Calculations on Mg1 O6 Zn5 [P3m1] with r²SCAN yield a conventional cell volume of 141.7 Å³, a number of formula units Z of 1 and a volume per atom of 11.81 Å³.

Calculations on BeCdHgTe3 [P3m1] with MACE-MPA-0 (machine-learned potential) yield a unit cell volume (Z = 1) of 192.2 Å³.

With r²SCAN, we obtain for Cd1 Ge1 Lu1 [P6_3mc] a conventional cell volume (Z = 2) of 126.5 Å³ and a volume per atom of 21.09 Å³.

Calculations on Au1 N1 Sr1 [P4/nmm] with SevenNet-0 (machine-learned potential) yield a unit-cell volume (Z = 2) of 116.1 Å³.

Calculations on Ba2ScO3F [I4mm] with r²SCAN yield a unit cell volume (14 atoms) of 232.7 Å³ and a volume per atom of 16.62 Å³.

Calculations on Co1 Ta2 W2 [I4/mmm] with GGA-PBEsol (remark: not the ground state) yield a unit-cell volume of 153.7 Å³ and a number of formula units Z of 2.

Calculations on B2 In1 P3 [R3] with MACE-MPA-0+D3(BJ) (machine-learned potential) yield a volume of the unit cell (hexagonal axes) of 556.0 Å³ and a number of atoms in the cell of 36.

With GGA-PBEsol, we obtain for Co4 Cu1 Ti5 [P4/mmm] a volume of the unit cell (10 atoms) of 128.9 Å³.

With r²SCAN, we obtain for Cu5 In1 [P-62m] a unit cell volume (Z = 1) of 77.94 Å³.

Calculations on Ag1 Cu2 Ru5 [Cm] with GGA-PBEsol yield a cell volume (Z = 2) of 213.2 Å³.

With r²SCAN, we obtain for Fe1 Mo2 W8 [C2/m] a conventional cell volume (Z = 2) of 342.1 Å³.

Calculations on C1 N2 Ti1 V2 [I4mm] with LDA yield a cell volume V of 104.6 Å³, a number of formula units Z of 2 and a volume per atom of 8.719 Å³.